Simulation summary

At the r2SCAN+rVV10 level, Cm2Cl3 (space group C2/m, No. 12) shows a ΔEf of -2.06 eV per atom.
At the DFT (r2SCAN) level, BaBi2Ga2O7 (space group C2, No. 5) (temperature: 300 K) shows a κph ∥ a of 1.8 W/(m·K), a κL along b of 1.4 W/(m·K) and a lattice part of the thermal conductivity along c of 1.3 W/(m·K).
According to DD-r2SCANH with spin-orbit coupling, hexagonal yttrium orthoaluminate (structure relaxed at the r²SCAN level) has a theoretical electronic band gap of 6.79 eV.
According to r2SCAN+rVV10, SrPdSn3 (space group I4mm, No. 107) has a magnetic moment of 0.00 μB/atom.
According to hybrid DFT (HSE06), orthorhombic-I hafnium oxide (uniaxial strain ε = +1% along [100]) has a theoretical min. direct gap of 6.098 eV. In experiments on unstrained HfO2 (phase not stated), the smallest direct gap is 5.9 eV.
According to DFT (r2SCAN), RbHg2F5 (space group Cmcm, No. 63) has a density of states effective mass for electrons of 0.53 m0, an effective density of states at the conduction band edge at 300 K of 9.7e+18 cm⁻³, an energy distance from the lowest conduction band to the next of 1.05 eV, a hole effective mass mp* of 3.0 m0, a valence-band density-of-states effective mass of 7.6 m0 and an effective density of states in the valence band at 300 K of 5.2e+20 cm⁻³.
At the PBEsol + spin-orbit coupling level, Sc4Bi3Se (space group Cmmm, No. 65) shows an electron-phonon interaction constant λel-ph of 0.30, a proportion of the total e-ph coupling strength λ carried by the three lowest-lying branches of 13 %, a superconducting transition temperature of 0.00 K, an anisotropic Tc of 0.00 K, an electronic heat capacity coefficient renormalised by electron-phonon coupling of 10 mJ/(K² mol of formula units) and a N(EF) for both spins of 0.41 per eV per atom.
At the r2SCAN+rVV10 level, BaMgSb2 (space group I4/mmm, No. 139) shows a lowest of the three principal plasma energies of 0.16 eV, a middle principal plasma frequency normalised by the highest of 1, a solar absorptivity of a planar surface of 56 % and a visible light transmittance of a film 10 nm thick of 65.4 %.
At the DFT (r2SCAN) level, a dilute P solute in Ni3B (space group Pnma) (remark: it replaces B; with a chemical potential of -0.97 eV for the replaced atom) shows a heat of solution ΔH_sol from the pure element of -1.45 eV.
At the r2SCAN+rVV10 level, P213 RhSi(100) on I222 Ag2BaSnSe4(001) shows a d_min (film–substrate) of 2.36 Å and an interface dipole Δ of -0.26 eV.
According to r2SCAN and r2SCAN+rVV10, BaAg2SiSe4 (space group I222) has a refractive index for light polarized along the a axis of 2.672, a refractive index for polarisation parallel to the b-axis of 2.584 and a refractive index nc (E ∥ c) of 2.452.
According to DFT (PBEsol), Ti3Ni4 (space group I4/mmm, No. 139) (fixed Ti3Pd4 cell) has a density of electronic states g(E) within roughly 0.2 eV on either side of the Fermi level of 1.032 states/eV per atom, a Hill-averaged shear modulus GH of 37.98 GPa, an isotropic Young's modulus in the Voigt–Reuss–Hill (VRH) scheme of 92.46 GPa, an elastic stiffness coefficient c11 of 94.54 GPa, an elastic stiffness coefficient c12 of 52.78 GPa and an elastic stiffness coefficient c13 of 26.20 GPa.
At the DFT (PBEsol) level, Nb (niobium) (space group Fddd, No. 70) (+0.75% (010) biaxial strain) (remark: without LO-TO splitting) shows an ω_max(Γ) of 225 cm⁻¹.
At the DFT (PBEsol) level, ZrNb2WC4 (space group C2/m, No. 12) shows a density of electronic states g(E) within roughly 0.2 eV on either side of the Fermi level of 0.384 states/eV per atom.
At the r2SCAN with HSE06 band edges level, the Se_Ge defect in Ag2BeGeSe4 (space group I-4, No. 82) (growth conditions most conducive to defect formation) (remark: further charges may be stable) shows a ΔHf (EF = E_VBM + Eg/2) of 1.58 eV.
At the DFT (r2SCAN) level, Nb2Ru3Sn2 (space group R3m, No. 160) shows a cell volume per atom of 17.5 Å^3/atom.
According to DFT (r2SCAN), RaMnSO6 (space group P312, No. 149) (at 6 GPa) has a highest spin moment of any atom of 2.768 Bohr magnetons.
According to DFT (r2SCAN), Fe3Ni (space group P4/mmm) has a magnetisation μ0M of 2.27 T and a spin polarization of the density of states at the Fermi level of -57 %.
At the DFT (r2SCAN) level, La3Ni3Si2 (space group Pnma, No. 62) shows a minimum Ni–Si interatomic distance of 2.30 Å and a minimum La–Ni interatomic distance of 2.67 Å.
At the Boltzmann equation in r2SCAN+D4 level, SiSe (silicon monoselenide) (space group Cmc21, No. 36) shows a coherence fraction κC/(κP + κC) at 300 K from r2SCAN BTE calculations of 0.67 %, an orientation-averaged phonon thermal conductivity at 300 K from r²SCAN Boltzmann transport calculations of 10.05 W/(m·K), a r2SCAN+vdW average phonon linewidth-to-frequency ratio at 300 K of 1.4 %, a minimum principal component of κph(300 K) from the BTE at the r²SCAN level of 1.14 W/(m·K) and a κL,max/κL,min (r2SCAN+vdW, 300 K) of 13.2.
According to PET-MAD-S 1.6 (machine-learned potential), RuPt2Zn (space group P4/mmm, No. 123) has a lowest zone-center optical phonon frequency (negative if imaginary) of 77.97 cm⁻¹.
According to DFT (r2SCAN), CuGaAl4Se8 (space group P-42m, No. 111) has an elastic modulus c11 of 70.3 GPa, an elastic modulus c12 of 41.4 GPa, an elastic modulus c13 of 30.8 GPa, an elastic modulus c33 of 65.1 GPa, an elastic modulus c44 of 32.5 GPa and an elastic modulus c66 of 46.1 GPa.
At the DFT (r2SCAN) level, MnPt3 (space group Cmmm, No. 65) shows a DOS at the Fermi level (SOC included) of 0.77 per eV per atom and a spin-orbit-corrected cohesive energy E_coh of 5.10 eV per atom.
At the DFT-LDA level, Zr3Cu2 (space group I4/mmm, No. 139) shows a density of electronic states g(E) within roughly 0.2 eV on either side of the Fermi level of 0.787 states/eV per atom.
According to DFT (r2SCAN), the 193Ir Mössbauer spectrum of FeScIrO6 (space group P-31c, No. 163) has an Ir isomer shift relative to Ir metal of 0.70 mm/s.
According to hybrid DFT (HSE06), Ni3ZnO7 (space group R-3, No. 148) (-1% (0001) biaxial strain) has an a of 7.272 Å, a c of 14.46 Å, a mass density of 5.319 g/cc, an average nearest-neighbor distance of 1.834 Å, a smallest first-neighbour distance of zinc of 1.947 Å and a maximum first-shell Zn–neighbour separation r_max of 1.982 Å.
According to DFT (r2SCAN), Nb3S4 (space group P63/m, No. 176) has a phonon cutoff energy of 50 meV.
According to DFT (r2SCAN), CaTi3Bi4 (space group Fmmm) has a calcium 3d density of states at the Fermi energy per eV per calcium atom of 0.099, a titanium 3d density of states at the Fermi energy per eV per titanium atom of 0.66, a bismuth 6s density of states at the Fermi energy per eV per bismuth atom of 0.005 and a bismuth 6p density of states at the Fermi energy per eV per bismuth atom of 0.13.
At the DFT (r2SCAN) level, SrRhSi3 (space group I4mm, No. 107) shows a cell volume per atom of 18.1 Å^3/atom.
According to hybrid DFT (HSE06), K5Hg3F12 (space group P-62m, No. 189) has a theoretical band gap in one spin channel of 4.70 eV.
According to DFT (r2SCAN), Ra2NpPuO6 (space group Fm-3m, No. 225) has a ΔE to next VB (same spin) of 0.02 eV.
At the HSE06 + spin-orbit coupling level, holes in AlGeTe (space group R-3m, No. 166) shows a thermopower at 900 K for a doping level of 1e+18 cm⁻³ of 538 uV/K, a thermopower at 900 K for a doping level of 1e+19 cm⁻³ of 342 uV/K and a thermopower at 900 K for a doping level of 1e+20 cm⁻³ of 163 uV/K.